Calculated properties

With r2SCAN+rVV10, we obtain for the Li-Ba-Bi compound LiBaBi (space group P6₃/mmc) a ΔE(VB1–VB2) of 0.00 eV.

Calculations on yttrium molybdenum nitride (YMoN₃) (space group Cmcm) with DFT (r2SCAN) yield an elastic tensor component C44 of 51.5 GPa, an elastic tensor component C55 of 78.9 GPa and an elastic tensor component C66 of 68.6 GPa.

Calculations on HfMnSn2 (space group Cmmm) (no spin) with DFT (r2SCAN) yield a volume of 19 Å³ per atom.

Calculations on lutetium yttrium oxide (Lu₃Y₅O₁₂) (space group P1) with DFT (r2SCAN) (remark: signs depend on the cell's orientation) yield a lattice-mediated part of the Pockels coefficient r32 of 0.13 pm/V, a lattice-mediated part of the Pockels coefficient r11 of -0.07 pm/V, a lattice-mediated part of the Pockels coefficient r43 of 0.05 pm/V, a lattice-mediated part of the Pockels coefficient r13 of -0.07 pm/V, a lattice-mediated part of the Pockels coefficient r31 of 0.06 pm/V and a lattice-mediated part of the Pockels coefficient r62 of 0.03 pm/V.